Simulation summary

Q: What does a learned potential, harmonic, on a structure that the potential relaxed and DFT didn't give for rhombohedral Ca2Ni3F12 (space group R-3)?
A: The zero-point energy by a learned potential is 56.6 meV per atom and the vibrational entropy at 298 K by a learned potential is 379 J/(mol K).